1. (1 1 0) zincblende MgS surface: r2SCAN surface electron affinity (semilocal DFT) 2.65 eV, VBM depth below vacuum (semi-local functional) 6.82 eV
2. Ag2CdSiTe4 (I-42m), (001) surface: r2SCAN+rVV10 surface electron affinity (semilocal DFT) 4.15 eV, VBM depth below vacuum (semi-local functional) 4.81 eV
3. (01-12) SrHf(BO3)2 surface (R-3, #148): r2SCAN+rVV10 surface electron affinity (semilocal DFT) 1.87 eV, VBM depth below vacuum (semi-local functional) 7.73 eV